Computed values

When CSi7 (Cm) is calculated with GFN1-xTB (tight binding), the unit cell volume (16 atoms) is 302.1 Å³ and the volume per atom is 18.88 Å³.

When PtIrO4 (No. 65) is calculated with r²SCAN, the unit cell volume (Z = 2) is 129.6 Å³.

When CdCl2-type nickel(II) iodide (No. 166) is calculated with r²SCAN+U+rVV10, the volume of the unit cell (hexagonal axes, 9 atoms) is 268.8 Å³.

When CdS (cadmium sulphide) (No. 194) is calculated with rev-vdW-DF2, the cell volume is 82.88 Å³ and the number of atoms in the cell is 4.

We ran PET-MAD-S 1.6 (machine-learned potential) on RaBa2Se3 (No. 164) and found that its cell volume is 225.8 Å³ and its number of atoms in the cell is 6.

When La3Ni2Ge3 (No. 63) is calculated with GGA-PBE, the cell volume is 706.2 Å³, the number of atoms in the cell is 32 and the volume per atom is 22.07 Å³.

When TaMoC2 (No. 164) is calculated with r²SCAN, the conventional cell volume (Z = 1) is 44.35 Å³.

When BiSbSeTe2 (No. 8) is calculated with r²SCAN+D3(BJ), the unit cell volume is 952.4 Å³ and the number of atoms in the cell is 30.

When LaCeCu2Ge2 (No. 187) is calculated with LDA, the volume of the conventional unit cell (Z = 2) is 237.8 Å³ and the volume per atom is 19.82 Å³.

When ordered GaAs0.5P0.5 (No. 26) is calculated with HSE06, the unit-cell volume (8 atoms) is 173.0 Å³ and the volume per atom is 21.62 Å³.

When InGa4As2N2Sb (Cm) is calculated with GGA-PBEsol, the volume of the conventional unit cell is 386.4 Å³ and the number of formula units Z is 2.

We ran r²SCAN on Cu4Ag3 (No. 12) and found that its unit cell volume (Z = 2) is 195.9 Å³.

When ZrGe2 (zirconium digermanide) (No. 63) is calculated with GGA-PBEsol, the unit-cell volume (12 atoms) is 212.7 Å³.

We ran LDA on Ni3In (I4/mmm) and found that its conventional cell volume is 96.06 Å³ and its number of atoms in the cell is 8.

We ran MACE-MPA-0 (machine-learned potential) on Zr3CoPd2Ge3 (No. 38) and found that its volume of the unit cell (Z = 2) is 301.4 Å³.

We ran BLYP on GeTiO4 (Cmmm) and found that its volume of the unit cell (Z = 2) is 126.7 Å³ and its volume per atom is 10.56 Å³.

When SrSb2 (No. 11) is calculated with r²SCAN, the volume of the unit cell (Z = 2) is 195.9 Å³.

When In3Ga3AlP7 (No. 160) is calculated with r²SCAN, the unit cell volume (hexagonal axes, Z = 3) is 949.3 Å³.

When Tl2CeBr2Cl4 (No. 12) is calculated with r²SCAN+rVV10, the volume of the conventional unit cell is 557.8 Å³, the number of atoms in the cell is 18 and the volume per atom is 30.99 Å³.

When TiHfTaGe6 (P2) is calculated with HSE03, the cell volume V is 147.6 Å³ and the number of atoms in the cell is 9.

When In5SnBi2SbTe (No. 1) is calculated with GGA-PBEsol, the conventional cell volume is 364.2 Å³, the number of formula units Z is 1 and the volume per atom is 36.42 Å³.

When cubic strontium fluoride is calculated with HSE06+D3, the volume of the unit cell is 190.7 Å³ and the number of atoms in the cell is 12.

We ran PET-OMat-S (machine-learned potential) on LiMgHgAs (No. 216) and found that its volume of the unit cell (16 atoms) is 314.7 Å³.

We ran PET-OMAD-S (machine-learned potential) on InGa2Al2Sb5 (I-4m2) and found that its conventional cell volume is 598.7 Å³ and its number of formula units Z is 2.